DFT results

compound  symmetry  case  functional  result
titanium(III) chloride (TiCl3)  C2/c  2D sheet, N = 2 layers  r²SCAN  surface electron affinity 5.16 eV
Mg2Te2O7  Cm  -  r²SCAN  αe 3.33; e⁻ polaron binding energy 210 meV; polaron-renormalized electron effective mass 2.6 m₀; Fröhlich α (holes) 4.48; h⁺ polaron binding energy 289 meV; mean LO phonon frequency ωLO 61 meV
KLiSn  I4/mmm  -  r²SCAN  magnitude of the Li quadrupole coupling constant 0.211 MHz; Li NQR frequency ν_NQR (highest line) 0.117 MHz; Sn-site Vzz -1.02 ×10²¹ V/m²; electric field gradient asymmetry η at the tin nucleus 0.00
ordered Ga0.2Al0.8Sb0.6As0.4  R3m  -  MACE-MPA-0 (machine-learned potential)  lowest optical-branch frequency at the BZ center (negative for an imaginary mode) 38.02 cm-1
Sc6CuP2  P-62m  -  r²SCAN  reflectance at 450 nm 33 %; reflectance at 550 nm 41 %; reflectance at 633 nm 48 %; reflectance at 650 nm 50 %
ordered Sr0.5Ca0.5Sc2O4  F-43m  -  HSE06+BSE  binding energy of the first direct exciton 0.885 eV; E_opt (first bright exciton) 4.937 eV; refractive index at 589 nm including excitonic effects 1.971
LiSb3O4I2  Amm2  -  r²SCAN  electron band mass 0.53 m₀
RbCoOs2O8  C2/m  -  r2SCAN+U  Drude plasma energy ħΩ_p 0.86 eV; rms Fermi velocity ⟨v_F²⟩^(1/2) 1.12 ×10⁵ m/s; ρ0λ product 82.0 ×10⁻¹⁶ Ω m²; minimum unscreened plasma frequency 0.04 eV; maximum plasma energy ħω_p 1.08 eV; ρλ product along the best axis 53.0 ×10⁻¹⁶ Ω m²